DFT (r2SCAN) run on trigonal ZrHfN(10-10) surface (#156), terminated by a half-occupied layer of Zr, with N beneath and, on the other side, terminated by a half-occupied layer of Zr, with Hf beneath finished: average surface energy of the two slab faces = 2.34 J/m2, mean direction-averaged surface stress (tensile positive) = 1.5 N/m
SevenNet-0 (machine-learned potential) run on Ca2ZnAsSb (Cmc21) finished: shear modulus (VRH average) = 14.92 GPa, E_Hill = 39.66 GPa, ν_VRH = 0.329, polycrystalline longitudinal sound velocity = 3.686 km s⁻¹, S-wave velocity of the polycrystalline material = 1.862 km s⁻¹, θD from the mean sound velocity = 208.7 K
r2SCAN and HSE06 run on orthorhombic GdNaGeO4 (#62) finished: frequency of the highest polar LO mode = 847 cm-1
DFT (r2SCAN) run on Mn2Ni (Pnma) finished: maximum ρλ over the transport axes = 43.3 ×10⁻¹⁶ Ω m²